At the DFT-r2SCAN level, YBe2Si2 [C2/m, no. 12] (no spin) shows a ρ of 3.68 g/cm^3, a cohesive energy (E_coh) of 4.55 eV per atom and a density of states at the Fermi level of 0.34 per eV per atom.
At the DFT-PBEsol level, Ti4In2CN [P-3m1] shows a ρ of 6.46 g/cm^3 and a density of states at the Fermi level of 0.43 per eV per atom.
According to DFT-r2SCAN, TaCoB2 [Pnma] has a ρ of 11.54 g/cm^3, a cohesive energy (E_coh) of 6.90 eV per atom and a density of states at the Fermi level of 0.31 per eV per atom.
At the DFT-r2SCAN level, K3PtO2 [C2/m, no. 12] shows a ρ of 4.40 g/cm^3, an energy relative to competing phases of 20 meV per atom and a cohesive energy (E_coh) of 3.41 eV per atom.
According to DFT-PBE, 3R-NbSe2 has a ρ of 5.72 g/cm^3, an energy relative to competing phases of -47 meV per atom, a cohesive energy (E_coh) of 4.94 eV per atom and a density of states at the Fermi level of 0.96 per eV per atom. When NbSe2 (hexagonal, high-temperature form) is measured, the density is 6.46 g/cm³.
According to DFT-r2SCAN, Co4Be3Si [I4/mmm] has a ρ of 6.77 g/cm^3, a cohesive energy (E_coh) of 4.75 eV per atom and a density of states at the Fermi level of 0.30 per eV per atom.
At the r²SCAN+rVV10 level, H4P3O3Cl7 [P1, no. 1] shows a ρ of 1.93 g/cm^3, an energy relative to competing phases of 103 meV per atom and a cohesive energy (E_coh) of 3.19 eV per atom.
According to r²SCAN+rVV10, RbCuSe [Pmma, no. 51] has a ρ of 4.39 g/cm^3, an energy relative to competing phases of 13 meV per atom and a cohesive energy (E_coh) of 3.34 eV per atom.
At the DFT-r2SCAN level, Mn3Os [I4mm, no. 107] shows a ρ of 10.56 g/cm^3, a cohesive energy (E_coh) of 4.53 eV per atom and a density of states at the Fermi level of 0.32 per eV per atom.
At the DFT-r2SCAN level, Cr2GeAsO8 [Imm2] shows a ρ of 5.57 g/cm^3 and a cohesive energy (E_coh) of 4.93 eV per atom.
According to DFT-r2SCAN, BaSr2Sb4 [Cmmm, no. 65] has a ρ of 5.19 g/cm^3, an energy relative to competing phases of 91 meV per atom, a cohesive energy (E_coh) of 3.22 eV per atom and a density of states at the Fermi level of 0.38 per eV per atom.
According to DFT-r2SCAN, Ti3P [Cmcm, no. 63] has a ρ of 4.69 g/cm^3, a cohesive energy (E_coh) of 5.26 eV per atom and a density of states at the Fermi level of 0.772 per eV per atom. Measurements on Ti3P (P42/n) find a density of 4.64 g/cm³ (X-ray).